| Crystal | Space group | Case | Method | Result | expt. |
|---|---|---|---|---|---|
| Y3MgN | Cmcm | - | r²SCAN+rVV10 | magnetization M 0.2 Bohr magnetons per atom | - |
| wurtzite MgTe | P6$_3$mc, No. 186 | - | LDA | incompressibility 39 GPa | - |
| ScPO$_4$·2H$_2$O | P2$_1$/c, No. 14 | - | r2SCAN | calculated min. direct gap 5.60 eV | - |
| Bi$_2$OS$_2$ | P4/nmm, No. 129 | - | rev-vdW-DF2 | volume per atom 22 A^3/atom | - |
| Hf2PbSi | Pmn21 | (100) surface, 5.9 Å film | PBEsol | work function 4.3 eV | - |
| ordered Mg$_{0.5}$Zn$_{0.5}$Te | P$\bar{4}$m2, No. 115 | - | MS2 | m$_e$* 0.16 m_e | - |
| rock-salt LiI | - | +1% uniaxial strain along [001] | MACE-MPA-0 (machine-learned potential) | elastic strain energy 0.182 meV/atom; longitudinal stress in uniaxial tension (+) or compression (−) 0.205 GPa | - |
| ordered K$_{0.75}$Na$_{0.25}$SrBi | P$\bar{3}$m1, No. 164 | - | r2SCAN | mass density 5.05 g/cm³; energy above the lowest-energy combination of other phases 29 meV/atom; cohesive energy E$_c$ 2.53 eV per atom | - |
| MgZnSbI | P3m1 | - | PBE+D3 | calculated energy gap 0.0 eV | - |
| Li$_2$ZrF$_6$ (lithium zirconium fluoride) | C2/c, No. 15 | - | r2SCAN | shear modulus 39 GPa; Young's modulus 100 GPa | - |
| LaNiO$_3$ (lanthanum nickel oxide) | R$\bar{3}$c, No. 167 | - | r²SCAN+U+rVV10 | mass density 7.24 g/cm³; energy above the lowest-energy combination of other phases -59 meV/atom; DOS(E$_F$) 0.13 per eV per atom | density = 7.212 g/cm³ (perovskite, from unit-cell volume) |
| ordered Ta$_{0.5}$Nb$_{0.5}$C | P4/mmm, No. 123 | - | PET-OMAD-S (machine-learned potential) | enthalpy of formation -0.7 eV per atom | - |